Simulation summary

tetragonal perovskite TiSnO<sub>3</sub> [P4mm]
functional: r²SCAN
density: 5.37 g/cm^3
E<sub>compound</sub> − E<sub>competing</sub> phases: 94 meV per atom
atomisation energy per atom: 5.76 eV atom⁻¹

LaSc<sub>2</sub>MgPd<sub>4</sub> intermetallic [R-3m]
functional: r²SCAN
electron occupation of the 4d subshell per palladium atom: 9.4
centre of gravity of the occupied Pd 4d states with respect to the Fermi energy: -3.51 eV

calcium palladium platinum boride (CaPd<sub>3</sub>PtB) [P6/mmm]
functional: r²SCAN
reflectance at 450 nm: 50 %
reflectance at 550 nm: 53 %
reflectance at 633 nm: 54 %
reflectance at 650 nm: 54 %

chromium cobalt phosphide (CrCoP<sub>2</sub>) [P2<sub>1</sub>/m]
functional: r²SCAN
resistivity × MFP, worst axis: 34.2 ×10⁻¹⁶ Ω m²

CsLiCeSe3 [P21/m]
functional: r2SCAN+rVV10
hole effective mass at 7° from the c axis: 3.5 m_e
hole effective mass along the b axis: 3.8 m_e
effective mass of holes at 7° to the bc-plane normal: 25 m_e

magnesium chromium fluoride (MgCrF<sub>5</sub>) [P2<sub>1</sub>2<sub>1</sub>2<sub>1</sub>]
functional: r2SCAN+U
electron effective mass m<sub>e</sub>* along the c direction: 6.9 m_e
electron effective mass along a: 7.9 m_e
electron effective mass along b: 29 m_e

Ta<sub>3</sub>Nb<sub>4</sub>Mo intermetallic [P4/mmm]
functional: r²SCAN
interband ε<sub>2</sub> at 0.5 eV: 48
interband ε<sub>2</sub> at 0.75 eV: 18
interband ε<sub>2</sub> at 1 eV: 11
interband ε<sub>2</sub> at 1.25 eV: 11
interband ε<sub>2</sub> at 1.5 eV: 13
interband ε<sub>2</sub> at 2 eV: 18

mercury cadmium sulfide (HgCd<sub>3</sub>S<sub>4</sub>) [Pm-3m]
functional: r2SCAN+rVV10
total magnetic moment per atom: 0.0 Bohr magnetons per atom

Sr<sub>6</sub>Fe(CN<sub>2</sub>)<sub>2</sub>N<sub>3</sub> [P2<sub>1</sub>2<sub>1</sub>2]
functional: r²SCAN
per cent change in a-axis length for a unit-cell volume change of 1 per cent: 0.25
percent change in lattice parameter b per 1% change in volume: 0.36
relative change in cell parameter c (%) for a relative volume change of 1%: 0.40

zirconium nickel copper silicide (ZrNiCuSi<sub>2</sub>) [I-4m2], -1.2% [100] uniaxial strain
functional: r²SCAN
frequency of the lowest Γ-point optical mode (negative values denote imaginary frequencies): 165.3 cm⁻¹

CaSiTeO6 [P312]
functional: HSE
calculated E<sub>gap</sub>: 5.5 eV

silver chromium vanadium sulfide (Ag<sub>2</sub>Cr<sub>2</sub>VS<sub>6</sub>) [C2/m]
functional: r²SCAN
electric field gradient V<sub>zz</sub> at Cr: 1.90 ×10²¹ V/m²
η<sub>Q</sub>(Cr): 0.68
magnitude of the Cr quadrupole coupling constant: 6.91 MHz
highest nuclear quadrupole resonance frequency of chromium: 3.71 MHz
electric field gradient V<sub>zz</sub> at V: 5.36 ×10²¹ V/m²
η<sub>Q</sub>(V): 0.09